BaIrCuGa (space group R3m) by r²SCAN → mean atoms-in-molecules (AIM) basin volume for Ba 29.1 Å³, mean atoms-in-molecules (AIM) basin volume for Ir 27.1 Å³, mean atoms-in-molecules (AIM) basin volume for Cu 17.4 Å³, mean atoms-in-molecules (AIM) basin volume for Ga 18.1 Å³
C10H13Cl2NO4 (space group P-1) by r²SCAN+rVV10 → me* at 14° from b 7.0 m0, electron effective mass m* along a direction tilted 18° from the reciprocal axis a* 22 m0, electron effective mass me* at 12° from c 49 m0